Simulation summary

Compound, Symmetry, Functional, Result
LaCoGa2Bi, P4/mmm, PBEsol, unit-cell volume 109.6 Å³; number of formula units Z 1
RbAuTe, P-6m2, r2SCAN+rVV10, conventional cell volume 98.70 Å³; number of formula units Z 1
ZnThN2, P63/mmc, HSE06, volume of the unit cell (Z = 2) 145.4 Å³
divanadium carbide, P-3m1, LDA, unit cell volume 30.97 Å³; number of formula units Z 1
PbMgAsO4Cl, C2/c, HSE06, conventional cell volume (32 atoms) 515.0 Å³; volume per atom 16.09 Å³
In2BiTe, R-3m, PET-OMat-S (machine-learned potential), "unit cell volume (hexagonal axes, 12 atoms) 375.9 Å³"
Mg3Bi2, C2/m, PET-OMAD-S (machine-learned potential), volume of the unit cell 275.6 Å³; number of formula units Z 2
Pb5GeSe6, P-62m, HSE06, unit cell volume 340.0 Å³; number of formula units Z 1
PbGeO3, Cm, SevenNet-l3i5 (machine-learned potential), unit cell volume 322.1 Å³; number of atoms in the cell 20
Tl2HfSe3, P21/m, rVV10, unit cell volume 346.7 Å³; number of formula units Z 2
PdCuAuZn, P4/nmm, r2SCAN, unit-cell volume (8 atoms) 114.3 Å³; volume per atom 14.29 Å³
Pb2SnHfO6, P4mm, PBEsol, unit cell volume 139.1 Å³; number of atoms in the cell 10
Ru2Co3Si5, P4/mmm, PBEsol, volume of the unit cell (Z = 1) 112.1 Å³
Al3P2Sb, P3m1, mBEEF, unit cell volume 138.8 Å³; number of atoms in the cell 6
TaAuCu, P4/nmm, r2SCAN, volume of the unit cell (Z = 2) 95.21 Å³
monoclinic benzene (C6H6), P21/c, rVV10, cell volume V 220.5 Å³; number of atoms in the cell 24; volume per atom 9.188 Å³
VSnS4, Cmmm, SevenNet-0 (machine-learned potential), unit cell volume (12 atoms) 253.5 Å³
CeRuC2, Amm2, r2SCANh, unit cell volume 115.6 Å³; number of atoms in the cell 8; volume per atom 14.45 Å³
HPbOI, C2/m, LDA, unit cell volume (16 atoms) 324.0 Å³; volume per atom 20.25 Å³
VMo, Fd-3m, LAK, conventional cell volume 240.7 Å³; number of atoms in the cell 16
Be4OF6, R3, r2SCAN+rVV10, volume of the unit cell (hexagonal axes) 296.0 Å³; number of formula units Z 3
SrCa3Po4, Pm-3m, PET-MAD-S 1.6 (machine-learned potential), unit cell volume 286.9 Å³; number of atoms in the cell 8; volume per atom 35.87 Å³
La3Sb, Pm-3m, PBEsol, unit-cell volume (4 atoms) 118.2 Å³
Ca4Rh2CuZn, P-6m2, r2SCAN+rVV10, volume of the unit cell (8 atoms) 218.6 Å³